Calculated properties

HSE06 with spin-orbit coupling gives alpha-PbO (P4/nmm) an excess of the least direct gap over the band gap by HSE06 with spin-orbit coupling of 1.11 eV and a narrowing of HSE06's band gap by spin-orbit coupling of 0.05 eV.